DFT results

1. Heusler Ga2IrLi: GGA-PBEsol logarithmic mean energy of the phonons that couple, with spin-orbit coupling 9.5 meV, London penetration depth without defects, with spin-orbit coupling 38 nm, coherence length without defects, with spin-orbit coupling 158 nm, spread of the superconducting gap over the Fermi surface, with spin-orbit coupling 35 %, product of λ and the phonons' mean square energy, with spin-orbit coupling 168 meV²